Simulation summary

NaSr₃Mg₈ [R3m, rhombohedral]; r²SCAN; spectral position of the reflectivity minimum 420 nm; reflectivity at the dip wavelength 60 %
Sc₃S₂ [R-3c, rhombohedral]; r²SCAN; spectral position of the reflectivity minimum 420 nm; reflectivity at the dip wavelength 34 %
CaY2Pd9 [P4/mmm]; r²SCAN; spectral position of the reflectivity minimum 650 nm; reflectivity at the dip wavelength 41 %
Mo₂GaC MAX phase; r²SCAN; spectral position of the reflectivity minimum 530 nm; reflectivity at the dip wavelength 40 %
Ag2Au [I4/mmm]; r²SCAN; spectral position of the reflectivity minimum 410 nm; reflectivity at the dip wavelength 28 %
V₂RuIr₅ [Pbam, orthorhombic]; r²SCAN; spectral position of the reflectivity minimum 620 nm; reflectivity at the dip wavelength 65 %
Ni₂FeAl [I4/mmm, tetragonal]; r²SCAN; spectral position of the reflectivity minimum 700 nm; reflectivity at the dip wavelength 38 %
Tb4Sb3 [I-43d]; r2SCAN+rVV10; spectral position of the reflectivity minimum 580 nm; reflectivity at the dip wavelength 33 %
Ba₃SnN [P6₃/mmc, hexagonal]; r2SCAN+rVV10; spectral position of the reflectivity minimum 500 nm; reflectivity at the dip wavelength 28 %
NiPd2Sn4 [R-3m]; r²SCAN; spectral position of the reflectivity minimum 720 nm; reflectivity at the dip wavelength 59 %
KYCu₂P₂ [P-3m1, trigonal]; r²SCAN; spectral position of the reflectivity minimum 460 nm; reflectivity at the dip wavelength 30 %
TaMnRuIr [F-43m]; r²SCAN; spectral position of the reflectivity minimum 690 nm; reflectivity at the dip wavelength 47 %
Li₄CuZnGa₂ [P-4m2, tetragonal]; r²SCAN; spectral position of the reflectivity minimum 440 nm; reflectivity at the dip wavelength 6 %
La₅IrS₄ [I4/mmm, tetragonal]; r2SCAN+rVV10; spectral position of the reflectivity minimum 570 nm; reflectivity at the dip wavelength 24 %
Y₄PtZn [F-43m, cubic]; r²SCAN; spectral position of the reflectivity minimum 740 nm; reflectivity at the dip wavelength 52 %
Ti3IrSe8 [R-3m]; r2SCAN+rVV10; spectral position of the reflectivity minimum 480 nm; reflectivity at the dip wavelength 29 %